Computed values

| Formula | Space group | Functional | Result |
|---|---|---|---|
| Ag1 La1 Si1 | P-6m2 | DFT (r2SCAN) | unit-cell volume (3 atoms) 71.40 Å³ |
| pseudobrookite-type trititanium pentaoxide | - | DFT (r2SCAN) | unit-cell volume (Z = 4) 369.0 Å³; volume per atom 11.53 Å³ |
| Co3 Ni1 Ti4 | Amm2 | DFT (r2SCAN) | unit-cell volume 210.5 Å³; number of atoms in the cell 16 |
| YRu2Sb2 | I4/mmm | HSEsol | unit-cell volume 201.8 Å³; number of atoms in the cell 10 |
| Ti5Rh3 | P4/mmm | MACE-MPA-0 (machine-learned potential) | unit-cell volume 121.9 Å³; number of atoms in the cell 8 |
| vacancy-ordered double perovskite Cs2PdBr6 | Fm-3m | PET-MAD-S 1.6+D3(BJ) (machine-learned potential) | unit-cell volume (36 atoms) 1186 Å³ |
| B1 Ga1 S3 | Cc | HSEsol | unit-cell volume (20 atoms) 339.0 Å³ |
| dimagnesium titanate | Pbam | rigid-ion Morse (force field) | unit-cell volume 146.0 Å³; number of atoms in the cell 14; volume per atom 10.43 Å³ |